Simulation summary

CrMo<sub>3</sub>B<sub>4</sub> in Cm, #8 / PBEsol+DMFT / Sommerfeld coefficient 12.808 mJ/(mol K²)